compound; space group; method; result
GaInB₃As₅; Cm; HSE06; "cell volume (20 atoms) 353.5 Å³; volume per atom 17.67 Å³"
B₅P₂NSb₂; R3m; r2SCAN; "cell volume (hexagonal axes, Z = 3) 396.1 Å³; volume per atom 13.20 Å³"
MgAlInGeO₆; R3; r²SCAN+rVV10; "cell volume (hexagonal axes) 302.2 Å³; number of formula units Z 3"
WO3; P-421m; r2SCAN; "cell volume (Z = 4) 224.3 Å³; volume per atom 14.02 Å³"
Y₅Co₂Sb; Fmmm; r2SCAN; "cell volume 1588 Å³; number of formula units Z 8; volume per atom 24.81 Å³"
Zn24Se6S17; Pm; r2SCAN; "cell volume 952.7 Å³; number of formula units Z 1"
Th₂GeO₆; Ccce; HSE06; "cell volume 476.6 Å³; number of atoms in the cell 36"
GeSi7; P-4m2; PET-OMat-S (machine-learned potential); "cell volume 166.1 Å³; number of formula units Z 1"